* Cs2UI5Cl (I4mm): HSE06 hybrid DFT computed band gap 2.68 eV
* C13H13FN2O3 (P-1): HSE06 hybrid DFT computed band gap 3.28 eV
* MgHg4Se2Te3 (I-4m2): HISS computed band gap 0.72 eV
* RbAg2IrCl6 (R-3): HSE06 hybrid DFT computed band gap 3.69 eV
* ZrPt2Se6 (C2/m), biaxially strained by -1.2% in the (001) plane: GW (G₀W₀@HSE06) computed band gap 1.28 eV
* GaAlTe2Se (Cc): r2SCAN+D3(BJ)-ATM computed band gap 1.81 eV
* GaAsS4 (I-4): rev-vdW-DF2 computed band gap 1.35 eV
* Pr2Mo4O15 (P-1): HSE06 hybrid DFT (remark: 4f levels left out) computed band gap 4.41 eV